First-principles data

| Crystal | Symmetry | Theory | Result |
|---|---|---|---|
| orthorhombic AlCuPt | Imm2 | HSE | cell volume V 81.56 Å³; number of formula units Z 2 |
| tetragonal ordered In0.5Ga0.25Al0.25P | I-4 | r²SCAN+D4 | volume of the unit cell 362.4 Å³; number of atoms in the cell 16 |